DFT results

With PBEsol+SOC, we obtain for Fe₃As [Pm3̄n] a magnetic moment of 6.73 μB/formula unit.
With LDA, we obtain for V₅P₂N [Pbam] a magnetic moment of 0.00 μB/formula unit.
Calculations on EuAg5 [F-43m] with r2SCAN (remark: another spin order may be lower) yield a magnetic moment of 7.31 μB/formula unit.
Calculations on Pt2Ni [I4/mmm] with r2SCAN yield a magnetic moment of 1.73 μB/formula unit.
With r2SCAN, we obtain for Be₂AlAsSe₂ [Pmn2₁] a magnetic moment of 0.00 μB/formula unit.
With r2SCANh, we obtain for AgCuZnSnTe₄ [I4̄] a magnetic moment of 0.00 μB/formula unit.
Calculations on Au4Hg3Zn [P4/mmm] with r2SCAN yield a magnetic moment of 0.00 μB/formula unit.
With r2SCAN+U, we obtain for Ni₂BrCl₃ [R3̄m] a magnetic moment of 4.00 μB/formula unit.
Calculations on B2 NiMn [Pm3̄m] with HISS yield a magnetic moment of 5.0 μB/formula unit.
Calculations on LiMgGa₁₀O₁₆ [C222₁] with PBEsol yield a magnetic moment of 0.00 μB/formula unit.
Calculations on SiB3O6 [C2] with PBE yield a magnetic moment of 0.00 μB/formula unit.
Calculations on rock salt plutonium antimonide with MGGAC (remark: other calculations of this phase find no net moment) yield a magnetic moment of 5.00 μB/formula unit.
Calculations on LaRh₂Ge₇ [P4mm] with r2SCAN yield a magnetic moment of 0.00 μB/formula unit.
With r2SCANh, we obtain for Y11AuGa20O48 [C2] a magnetic moment of 0.00 μB/formula unit.
Calculations on MgWO₄·2H₂O [P2₁/c] with r2SCAN yield a magnetic moment of 0.00 μB/formula unit.
Calculations on Co₂SbAsO₆ [Cmcm] with PBE+U yield a magnetic moment of 0.00 μB/formula unit.
With r2SCAN, we obtain for DyPaO₄ [I4₁/a] (remark: 4f moments left out) a magnetic moment of 0.00 μB/formula unit.
Calculations on Nb₄Mn₆CoSi [P3̄m1] with PBEsol yield a magnetic moment of 0.00 μB/formula unit.
Calculations on K2CeMnO4 [P2/m] with r2SCAN+U yield a magnetic moment of 0.00 μB/formula unit.
With r2SCAN+U, we obtain for SrCaFe(PO₄)₂ [P1̄] a magnetic moment of 0.00 μB/formula unit.
Calculations on LiCaMgSbTe [P3m1] with r2SCAN yield a magnetic moment of 0.00 μB/formula unit.
With r2SCAN, we obtain for TlRaLaF₆ [I4mm] a magnetic moment of 0.00 μB/formula unit.
With r2SCAN, we obtain for SrCaRh [Cmce] a magnetic moment of 0.16 μB/formula unit.
Calculations on cubic caesium potassium antimonide with r2SCAN+rVV10 yield a magnetic moment of 0.00 μB/formula unit.
With r2SCAN+rVV10, we obtain for Sr2Fe2OS2Br2 [I4/mmm] (remark: another spin order may be lower) a magnetic moment of 7.77 μB/formula unit.
Calculations on Nb₂MnNi₃ [P6₃/mmc] with r2SCAN yield a magnetic moment of 2.56 μB/formula unit.
Calculations on Pa₂HfIn₄ [P4/mbm] with r2SCAN (remark: the magnetic order is undecided) yield a magnetic moment of 0.00 μB/formula unit.
Calculations on Ti5Ni4In [P4/m] with r2SCAN yield a magnetic moment of 0.00 μB/formula unit.
Calculations on Co3PdNi [R3m] with PBEsol (remark: another spin order may be lower) yield a magnetic moment of 6.07 μB/formula unit.
With r2SCAN, we obtain for MnCu₄Zn₅ [P4/mmm] a magnetic moment of 0.00 μB/formula unit.
With r2SCAN, we obtain for RaMgAcTaO6 [R-3m] a magnetic moment of 0.00 μB/formula unit.
Calculations on alpha-nickel(II) molybdate with r2SCAN+rVV10 yield a magnetic moment of 2.00 μB/formula unit.